triclinic C14H28MnN6O4S2 (P-1, No. 2); r²SCAN+rVV10; rate of change of the band gap with pressure: -114 meV/GPa; calculated bandgap volume deformation potential αV: 1.58 eV; calculated hydrostatic deformation potential of the lowest direct gap (dE/d ln V): 2.31 eV; relative change in magnetic moment per unit volumetric strain, (dM/M)/(dV/V): -0.01; bulk modulus: 13.9 GPa
orthorhombic Li3Sr2TaN4 (Pnnm, No. 58); r2SCAN meta-GGA; rate of change of the band gap with pressure: -2.9 meV/GPa; calculated bandgap volume deformation potential αV: 0.27 eV; calculated hydrostatic deformation potential of the lowest direct gap (dE/d ln V): 0.26 eV; bulk modulus: 92.7 GPa
tetragonal SrLaMo2O8 (I-4, No. 82); r²SCAN+U; rate of change of the band gap with pressure: -10.8 meV/GPa; calculated bandgap volume deformation potential αV: 0.99 eV; calculated hydrostatic deformation potential of the lowest direct gap (dE/d ln V): 0.80 eV; relative change in magnetic moment per unit volumetric strain, (dM/M)/(dV/V): 0.08; bulk modulus: 91.6 GPa
rhombohedral CsGdS2 (R-3m, No. 166); r²SCAN+rVV10; rate of change of the band gap with pressure: -43.5 meV/GPa; calculated bandgap volume deformation potential αV: 2.00 eV; calculated hydrostatic deformation potential of the lowest direct gap (dE/d ln V): 1.71 eV; relative change in magnetic moment per unit volumetric strain, (dM/M)/(dV/V): 0.01; bulk modulus: 46.0 GPa
BaAg2SiTe2Se2 (Fmm2); r²SCAN+rVV10; rate of change of the band gap with pressure: -30.3 meV/GPa; calculated bandgap volume deformation potential αV: 1.12 eV; calculated hydrostatic deformation potential of the lowest direct gap (dE/d ln V): 3.75 eV; bulk modulus: 36.8 GPa
orthorhombic K2GeAs2 (Ibam, No. 72); r²SCAN+rVV10; rate of change of the band gap with pressure: -2.9 meV/GPa; calculated bandgap volume deformation potential αV: 0.07 eV; calculated hydrostatic deformation potential of the lowest direct gap (dE/d ln V): 0.38 eV; bulk modulus: 24.1 GPa
cubic SrRhF6 (Fm-3m, No. 225); r2SCAN meta-GGA; rate of change of the band gap with pressure: -7.9 meV/GPa; calculated bandgap volume deformation potential αV: 0.41 eV; calculated hydrostatic deformation potential of the lowest direct gap (dE/d ln V): 0.41 eV; relative change in magnetic moment per unit volumetric strain, (dM/M)/(dV/V): 0.06; bulk modulus: 51.6 GPa
monoclinic CuF2 (P21/c, No. 14); r2SCAN meta-GGA; rate of change of the band gap with pressure: -35.1 meV/GPa; calculated bandgap volume deformation potential αV: 2.82 eV; calculated hydrostatic deformation potential of the lowest direct gap (dE/d ln V): 2.46 eV; relative change in magnetic moment per unit volumetric strain, (dM/M)/(dV/V): 0.05; bulk modulus: 80.5 GPa
monoclinic SrCuCoF6 (C2, No. 5); r²SCAN+U; rate of change of the band gap with pressure: -16.4 meV/GPa; calculated bandgap volume deformation potential αV: 1.13 eV; calculated hydrostatic deformation potential of the lowest direct gap (dE/d ln V): 1.14 eV; relative change in magnetic moment per unit volumetric strain, (dM/M)/(dV/V): 0.02; bulk modulus: 68.6 GPa
triclinic Ca3GeSi2O9 (P-1, No. 2); r2SCAN meta-GGA; rate of change of the band gap with pressure: 35.7 meV/GPa; calculated bandgap volume deformation potential αV: -3.36 eV; calculated hydrostatic deformation potential of the lowest direct gap (dE/d ln V): -3.90 eV; bulk modulus: 94.1 GPa
monoclinic ordered CuIn0.5Ga0.5TeSe (C2, No. 5); r²SCAN+rVV10; rate of change of the band gap with pressure: 45.0 meV/GPa; calculated bandgap volume deformation potential αV: -2.72 eV; calculated hydrostatic deformation potential of the lowest direct gap (dE/d ln V): -2.72 eV; bulk modulus: 60.5 GPa
tetragonal Ga2AsSe4 (P4/nnc, No. 126); r²SCAN+rVV10; rate of change of the band gap with pressure: -10.3 meV/GPa; calculated bandgap volume deformation potential αV: 0.30 eV; bulk modulus: 29.1 GPa
orthorhombic Gd2TiO5; r2SCAN meta-GGA; rate of change of the band gap with pressure: -13.6 meV/GPa; calculated bandgap volume deformation potential αV: 1.82 eV; calculated hydrostatic deformation potential of the lowest direct gap (dE/d ln V): 1.82 eV; relative change in magnetic moment per unit volumetric strain, (dM/M)/(dV/V): 0.02; bulk modulus: 134 GPa
rhombohedral NaGdS2 (R-3m, No. 166); r2SCAN meta-GGA; rate of change of the band gap with pressure: -45.1 meV/GPa; calculated bandgap volume deformation potential αV: 2.08 eV; calculated hydrostatic deformation potential of the lowest direct gap (dE/d ln V): 2.08 eV; relative change in magnetic moment per unit volumetric strain, (dM/M)/(dV/V): 0.01; bulk modulus: 46.1 GPa
cubic SrO (Pm-3m, No. 221); r2SCAN meta-GGA; rate of change of the band gap with pressure: 1.5 meV/GPa; calculated bandgap volume deformation potential αV: -0.16 eV; calculated hydrostatic deformation potential of the lowest direct gap (dE/d ln V): 0.50 eV; bulk modulus: 102 GPa; vs expt.: SrO (Fm-3m): bulk modulus 90.6 GPa (isothermal, powder XRD compression)
tetragonal Ba2Cu2SeSF2 (P4mm, No. 99); r2SCAN meta-GGA; rate of change of the band gap with pressure: -4.6 meV/GPa; calculated bandgap volume deformation potential αV: 0.29 eV; calculated hydrostatic deformation potential of the lowest direct gap (dE/d ln V): 0.29 eV; bulk modulus: 63.1 GPa